{"formula": "Na3Mg2Zn2Al3S10", "sg": "I-42d", "xc": "r²SCAN", "in-plane strain for the best match to the InP(001) substrate without symmetry breaking [%]": 0.5, "minimum matching area on InP(001) within 2% lattice mismatch [Å²]": 35, "misfit strain for the best simple symmetry-preserving match to InP(001) [%]": 0.5, "lattice mismatch strain with the InP(001) substrate at the best simple match [%]": 0.5}